| compound | space group | functional | theoretical energy gap [eV] |
|---|---|---|---|
| Zr₃NbN₄ | Pmm2 | PBEsol+DMFT | 0.0 |
| Ca₃LaSi₈ | P-4m2 | r2SCAN | 0.0 |